Calculated properties

Formula & Symmetry & Theory & Result \\
\hline
cubic Zr-Pt-Au-Zn compound ZrPtAuZn & F-43m & DFT-r2SCAN & energy above hull 81 meV/atom; cohesive energy 4.75 eV/atom; states at Fermi level 0.50 per eV per atom; unenhanced Sommerfeld coefficient 4.72 mJ/(mol K²); density 13.26 g/cm³; formation energy with spin-orbit coupling -0.684 eV/atom \\
Mg6GaSn2 & Immm & DFT-r2SCAN & energy above hull 22 meV/atom; cohesive energy 2.38 eV/atom; states at Fermi level 0.29 per eV per atom; unenhanced Sommerfeld coefficient 6.12 mJ/(mol K²); density 3.39 g/cm³; formation energy with spin-orbit coupling -0.205 eV/atom \\
monoclinic Mg-Zn-In compound Mg6ZnIn5 & P2/m & DFT-r2SCAN & energy above hull 27 meV/atom; cohesive energy 2.09 eV/atom; states at Fermi level 0.35 per eV per atom; unenhanced Sommerfeld coefficient 10.0 mJ/(mol K²); density 4.98 g/cm³ \\
orthorhombic Sr-Pd-Pt compound Sr4Pd3Pt & Pmm2 & DFT-r2SCAN & energy above hull 5 meV/atom; cohesive energy 3.82 eV/atom; states at Fermi level 0.22 per eV per atom; unenhanced Sommerfeld coefficient 4.16 mJ/(mol K²); density 6.67 g/cm³; formation energy with spin-orbit coupling -0.656 eV/atom \\
monoclinic Ca-Ni-Ga compound Ca4NiGa & C2/c & DFT-r2SCAN & energy above hull 92 meV/atom; cohesive energy 2.80 eV/atom; states at Fermi level 0.62 per eV per atom; unenhanced Sommerfeld coefficient 8.82 mJ/(mol K²); density 2.75 g/cm³ \\
UNp3N4 & I4/mmm & DFT-r2SCAN & energy above hull 3 meV/atom; cohesive energy 6.27 eV/atom; states at Fermi level 0.66 per eV per atom; unenhanced Sommerfeld coefficient 12.56 mJ/(mol K²); density 14.02 g/cm³; formation energy with spin-orbit coupling -1.578 eV/atom \\
tetragonal ScNi2P2 (scandium nickel phosphide) & P4/nmm & DFT-r2SCAN & energy above hull 80 meV/atom; cohesive energy 4.96 eV/atom; states at Fermi level 0.34 per eV per atom; unenhanced Sommerfeld coefficient 3.95 mJ/(mol K²); density 5.63 g/cm³ \\
NbFeGe & Pnma & DFT-r2SCAN & energy above hull 10 meV/atom; cohesive energy 5.35 eV/atom; states at Fermi level 0.47 per eV per atom; unenhanced Sommerfeld coefficient 3.30 mJ/(mol K²); density 8.31 g/cm³ \\
Ta3Rh4In & Pmma & DFT-r2SCAN & energy above hull 69 meV/atom; cohesive energy 6.47 eV/atom; states at Fermi level 0.63 per eV per atom; unenhanced Sommerfeld coefficient 11.92 mJ/(mol K²); density 14 g/cm³; formation energy with spin-orbit coupling -0.473 eV/atom \\
orthorhombic V-Rh compound V11Rh & Immm & DFT-r2SCAN & energy above hull 0.0 meV/atom; cohesive energy 4.88 eV/atom; states at Fermi level 1.13 per eV per atom; unenhanced Sommerfeld coefficient 32.0 mJ/(mol K²); density 6.95 g/cm³ \\
orthorhombic Sr-Mg-Al compound Sr3Mg3Al8 & Immm & DFT-r2SCAN & energy above hull 12 meV/atom; cohesive energy 3.02 eV/atom; states at Fermi level 0.28 per eV per atom; unenhanced Sommerfeld coefficient 9.1 mJ/(mol K²); density 2.78 g/cm³ \\
tetragonal Rh-Fe-In compound Rh2FeIn & P4/mmm & DFT-r2SCAN & energy above hull 8 meV/atom; cohesive energy 4.85 eV/atom; states at Fermi level 0.32 per eV per atom; unenhanced Sommerfeld coefficient 3.00 mJ/(mol K²); density 10.46 g/cm³ \\